ZnBa2As2 in Ibam, temperature: 300, doping: 20 by r²SCAN → complexity factor N_v*K* at a hole doping level of 10²⁰ cm⁻³ and T = 300 K 13.0, maximum p-type power factor at 300 K (τ = 10 fs) 38.3 μW/(cm K²), maximum p-type power factor along the best axis at 300 K (τ = 10 fs) 77.2 μW/(cm K²), p-type PF_best/PF_worst at 300 K and the optimal doping for the best axis 8.1